Computed values

1. Pt3In2Cu (space group P-3m1), on the lattice of Pt3Ag2Cu: r2SCAN meta-GGA product of resistivity and electron mean free path along the c direction 9.097 10⁻¹⁶ Ω m²
2. silver bismuth oxide AgBiO₂ (space group C2/m, #12): r2SCAN shifted to the HSE06 gap static index of refraction (electronic only) 2.31, high-frequency relative permittivity 5.36, RI at 589 nm 2.45, Δn (long-wavelength limit) 0.176, Δn(589 nm) 0.224, absorption threshold for vertical transitions at α = 1 μm⁻¹ 3.26 eV
3. strontium yttrium gallium sulfide Sr₂YGaS₅ (space group Cmc2₁, #36): r2SCAN shifted to the HSE06 gap static index of refraction (electronic only) 2.26, high-frequency relative permittivity 5.11, RI at 589 nm 2.36, Δn (long-wavelength limit) 0.054, Δn(589 nm) 0.067, Abbe number V_d 16
4. intermetallic NbIn (space group P2₁/m, #11): r2SCAN meta-GGA unscreened Drude plasma frequency ħω_p 3.33 eV, lowest bare plasma energy over all polarisations 2.61 eV, lowest-energy plasmon 14.87 eV, percentage of solar radiation absorbed by an opaque slab 45 %, VLT (10 nm film) 19 %, spectral extent of optical hyperbolicity 0.00 eV